Calculated properties

| Compound | Symmetry | Method | Result |
|---|---|---|---|
| ordered Ba₀.₅Ca₀.₅Te | R3̄m | r²SCAN+rVV10 | S_vib(50 K) 15.6 J/(mol K); S_vib(100 K) 39.6 J/(mol K); S_vib(200 K) 70.6 J/(mol K); S_vib(298 K) 89.8 J/(mol K); S_vib(600 K) 124.2 J/(mol K); S_vib(1000 K) 149.6 J/(mol K) |
| NiSb₃ alloyed with Zn at 1 of 8 Ni positions | - | DFT (r2SCAN) | volume change on formation from the elements -6.47 %; formation enthalpy -0.0979 eV/atom; energy relative to competing phases 0.034 eV/atom |